Simulation summary

At the GGA-PBEsol level, TaPt [Pmma] shows a calculated density of 19.58 g cm⁻³, a signed distance to the hull of all other phases (positive above) of 18 meV per atom and a DOS at the Fermi level of 0.79 per eV per atom.
At the r2SCAN+U level, FrFe₂Cl₇ [P2₁/m] shows a calculated density of 3.45 g cm⁻³ and a signed distance to the hull of all other phases (positive above) of 22 meV per atom.
At the r²SCAN level, CsAu [I41md] shows a calculated density of 5.89 g cm⁻³ and an energy of cohesion of 2.33 eV per atom. Experiment gives CsAu (CsCl type, Pm-3m) a density of 7.065 g/cm³.
According to r2SCAN+rVV10, Ca₃Pb₂Sn₄ [Cmmm] has a calculated density of 6.78 g cm⁻³, an energy of cohesion of 3.46 eV per atom and a DOS at the Fermi level of 0.376 per eV per atom.
At the r²SCAN level, LaAlN2 [P3121] shows a calculated density of 5.50 g cm⁻³, a signed distance to the hull of all other phases (positive above) of 0 meV per atom and an energy of cohesion of 5.87 eV per atom.
At the r²SCAN level, Ba₃Cr₂S₆ [R3̄c] shows a calculated density of 4.48 g cm⁻³, a signed distance to the hull of all other phases (positive above) of 26 meV per atom and an energy of cohesion of 4.60 eV per atom.
According to r²SCAN, FeV2S4 [C2/m] has a calculated density of 4.08 g cm⁻³, a signed distance to the hull of all other phases (positive above) of 26 meV per atom, an energy of cohesion of 4.72 eV per atom and a DOS at the Fermi level of 0.12 per eV per atom.
At the r2SCAN+U level, Ca₃CoRhO₆ [C2/c] shows a calculated density of 4.81 g cm⁻³.
According to r²SCAN, PbSc₂S₄ [Pnma] has a calculated density of 4.65 g cm⁻³, a signed distance to the hull of all other phases (positive above) of -5 meV per atom and an energy of cohesion of 5.01 eV per atom. As measured, PbSc2S4 (orthorhombic) has a density of 4.711 g/cm³ (X-ray density).
According to r²SCAN, HfSn₂ [P6₂22] has a calculated density of 10.34 g cm⁻³, a signed distance to the hull of all other phases (positive above) of -2 meV per atom, an energy of cohesion of 4.56 eV per atom and a DOS at the Fermi level of 0.38 per eV per atom.
According to r2SCAN+rVV10, Ga₃S₇ [Cm] has a calculated density of 3.12 g cm⁻³, a signed distance to the hull of all other phases (positive above) of 34 meV per atom and an energy of cohesion of 3.64 eV per atom.
At the GGA-PBEsol level, SrLaAu3 [Cmcm] shows a calculated density of 10.50 g cm⁻³, a signed distance to the hull of all other phases (positive above) of 32 meV per atom and a DOS at the Fermi level of 0.50 per eV per atom.